First-principles data

Compound, Space group, Case, Method, Remark, Workfunction [eV]
(1 0 1) V2Mo2C3 surface, C2/m, -, r2SCAN, -, 4.27
(1 0 0) PdNF surface, P-1, "top layer F, then Pd", r²SCAN+rVV10, -, 5.54
(1 0 0) Cr3Rh4 surface, C2/m, 8.2 Å thick, r2SCAN, doubtful, 4.21
(2 0 1) Mn2Pd6Cu surface, P4_2/mnm, -, r2SCAN, -, 4.62